{"compound": "La2YAlO6", "space_group": "R-3", "method": "SevenNet-0 (machine-learned potential)", "unit cell volume (hexagonal axes, Z = 3) [Å³]": 402.7, "volume per atom [Å³]": 13.42}
{"compound": "CsCl-type TiCo", "method": "MS2", "unit cell volume [Å³]": 26.58, "number of formula units Z": 1}